Simulation summary

We ran DFT-r2SCAN on the (0001) surface of Ba3IrN3 (P63/m) and found that its WF is 2.50 eV.
We ran BEEF-vdW on orthorhombic silver palladium oxide (Ag2PdO2) (Immm) and found that its E_form is -0.22 eV per atom.
We ran DFT-r2SCAN on Au_Si in non-crystalline Si40N40O20 (mean value for the sites sampled) (remark: the same calculation in HSE06 failed its lab check in oxides; a learned potential made the glass) and found that its (0/−1) level relative to the valence band maximum is 0.75 eV and its (−1/−2) level relative to the valence band maximum is 1.84 eV.
We ran DFT-r2SCAN on orthorhombic Y2CoRuZn intermetallic (Imm2) and found that its Zn 3d orbital occupancy per atom is 9.9 and its Zn 3d-band center vs. EF (occupied states) is -7.25 eV.
When SrTiP2O8 (phase not stated) is measured, the optical gap is 3.6 eV (UV absorption edge, UV-Vis absorption). When monoclinic SrTiP2O8 (C2/c) is calculated with DFT-HSE06, the calculated band gap is 4.54 eV.
When Cs2ThCl6 (P-3m1) is calculated with r2SCAN and r2SCAN+rVV10, the highest polar LO phonon frequency is 298 cm^-1.
When Cu2Ga2Se3S (C2) is calculated with DFT-r2SCAN, the highest phonon frequency ω_max is 349 cm^-1, the highest long-wavelength LO phonon frequency ωLO is 349 cm^-1, the ⟨ωph⟩ is 170 cm^-1, the Debye temperature from the mean lattice vibrational frequency is 327 K, the largest gap in the phonon spectrum is 28 cm^-1 and the zero-point energy (ZPE) is 31.7 meV per atom.
When cubic radium plutonium tin oxide (Ra2PuSnO6) (Fm-3m) is calculated with r2SCAN shifted to the HSE06 gap, the static index of refraction (electronic only) is 1.97, the electronic dielectric constant is 3.87, the index of refraction at 589 nm is 2.00, the Vd is 41, the lowest photon energy with direct absorption coefficient α_dir ≥ 1 μm⁻¹ is 3.60 eV and the calculated onset energy in excess of the band gap Eg is 0.29 eV.
We ran PET-MAD-S 1.6 (machine-learned potential) on tetragonal gallium aluminum nitride (GaAl2N3) (I4/mmm) (under 20 GPa pressure) and found that its lowest ω_opt(Γ) (< 0 if imaginary) is 221.3 cm^-1, its average κL at 300 K is 43.87 W/mK, its basal-plane (⊥ c) lattice thermal conductivity at T = 300 K is 47.66 W/mK, its lattice contribution to the c-axis thermal conductivity at 300 K is 36.29 W/mK and its average lattice thermal conductivity of the isotopically pure crystal at 300 K is 44.42 W/mK.
We ran DFT-r2SCAN on neutral V_Ba in cubic double perovskite MoCaBa2O6 (Ba-rich conditions) and found that its ΔM_tot is 0.0 μB.
When CB electrons in monoclinic C3H8CaNO7P (P2_1) is calculated with HSE06 + spin-orbit coupling, the thermoelectric power at 900 K and a carrier density of 1e+18 cm⁻³ is -748 uV/K, the thermoelectric power at 900 K and a carrier density of 1e+19 cm⁻³ is -550 uV/K, the thermoelectric power at 900 K and a carrier density of 1e+20 cm⁻³ is -351 uV/K and the thermoelectric power at 900 K and a carrier density of 1e+21 cm⁻³ is -152 uV/K.
When monoclinic CrPd2Pt8 intermetallic (C2/m) is calculated with DFT-r2SCAN, the net magnetic moment μ is 0.00 μ_B/atom.
When Fe2TiSn (P4/mmm) is calculated with DFT-r2SCAN, the Re εr at 633 nm wavelength is -3.5 and the imaginary part of the dielectric constant at a wavelength of 633 nm is 19.
We ran DFT-r2SCAN on hexagonal ZrHfCTe (P-6m2) and found that its ħω_p is 3.30 eV, its rms Fermi velocity ⟨v_F²⟩^(1/2) is 6.30 ×10⁵ m/s, its product of resistivity and mean free path is 29.3 ×10⁻¹⁶ Ω m², its lowest plasma frequency ωp is 2.69 eV, its maximum plasma frequency is 3.57 eV and its figure of merit ρλ along the optimal transport axis is 24.7 ×10⁻¹⁶ Ω m².
When neutral V_Rh in tetragonal FeRhNi2 intermetallic (P4/mmm) (32-atom supercell) is calculated with r2SCAN+rVV10, the DOS within ~0.4 eV of EF is 0.673 states/eV per atom, the spin polarization near the Fermi level is -40.79 %, the M_tot per cell is 42.73 μB and the largest local spin magnetic moment μ_spin is 3.301 μB.
When Hf_Ti (14-fold site) in tetragonal Ti4Ru5Al intermetallic (P4/mmm) (doped with 25% hafnium) is calculated with PBEsol+SOC, the DOS within ~0.4 eV of EF is 0.308 states/eV per atom.